Computed values

Sc$_{6}$InSi$_{2}$ (Immm, No. 71) by r2SCAN => average Bader volume per Sc atom 15.7 Å³, average Bader volume per In atom 40.3 Å³, average Bader volume per Si atom 28.7 Å³
Zr$_{4}$Rh$_{5}$Ir (C2/m, No. 12) by r2SCAN => average Bader volume per Zr atom 12.6 Å³, average Bader volume per Rh atom 19.1 Å³, average Bader volume per Ir atom 21.6 Å³
Rb4KH5 (Immm) by r²SCAN+rVV10 => average Bader volume per Rb atom 31.5 Å³, average Bader volume per K atom 24.8 Å³, average Bader volume per H atom 20.8 Å³
C$_{7}$H$_{3}$O$_{2}$N$_{2}$Cl (P$\bar{1}$, No. 2) by r²SCAN+rVV10 => average Bader volume per C atom 9.9 Å³, average Bader volume per H atom 5.6 Å³, average Bader volume per O atom 15.8 Å³, average Bader volume per N atom 15.1 Å³, average Bader volume per Cl atom 28.9 Å³
BaSrAuSi$_{3}$ (Fmmm, No. 69) by r2SCAN => average Bader volume per Ba atom 26.4 Å³, average Bader volume per Sr atom 20.1 Å³, average Bader volume per Au atom 29.8 Å³, average Bader volume per Si atom 24.5 Å³
Y2NbB6 (P6/mmm) by r2SCAN => average Bader volume per Y atom 12.5 Å³, average Bader volume per Nb atom 13.6 Å³, average Bader volume per B atom 10.0 Å³
C$_{12}$H$_{16}$Te$_{2}$ (P2$_{1}$, No. 4) by r²SCAN+rVV10 => average Bader volume per C atom 11.1 Å³, average Bader volume per H atom 6.6 Å³, average Bader volume per Te atom 34.3 Å³
LaCu8Zn4 (I4/mmm) by r2SCAN => average Bader volume per La atom 20.6 Å³, average Bader volume per Cu atom 13.9 Å³, average Bader volume per Zn atom 13.1 Å³
NbRh$_{2}$Au (P4/mmm, No. 123) by r2SCAN => average Bader volume per Nb atom 12.4 Å³, average Bader volume per Rh atom 15.7 Å³, average Bader volume per Au atom 17.5 Å³
CeP$_{2}$O$_{6}$F$_{2}$ (P$\bar{3}$m1, No. 164) by r²SCAN+rVV10 => average Bader volume per Ce atom 16.1 Å³, average Bader volume per P atom 2.8 Å³, average Bader volume per O atom 16.8 Å³, average Bader volume per F atom 14.5 Å³
Bi$_{2}$InGaO$_{6}$ (P2$_{1}$/c, No. 14) by r2SCAN => average Bader volume per Bi atom 16.9 Å³, average Bader volume per In atom 11.3 Å³, average Bader volume per Ga atom 7.1 Å³, average Bader volume per O atom 12.5 Å³
CsCdCrCl$_{6}$ (P312, No. 149) by r²SCAN+U+rVV10 => average Bader volume per Cs atom 38.6 Å³, average Bader volume per Cd atom 15.8 Å³, average Bader volume per Cr atom 9.2 Å³, average Bader volume per Cl atom 30.9 Å³